Crystal & Symmetry & Theory & Result \\
\hline
Cu₂SiS₃ & Cmc2₁, No. 36 & DFT (r2SCAN) & volume of the unit cell 418.4 Å³; number of atoms in the cell 24; volume per atom 17.43 Å³ \\
triclinic ruthenium tetraphosphide & - & DFT-PBEsol & cell volume (Z = 3) 229.8 Å³; volume per atom 15.32 Å³ \\
Li₂HfN₂ & P-3m1, No. 164 & r2SCAN+D4 & volume of the conventional unit cell (Z = 1) 49.05 Å³ \\
Co3Pt & Pmmn & DFT (r2SCAN) & unit cell volume 95.92 Å³; number of atoms in the cell 8 \\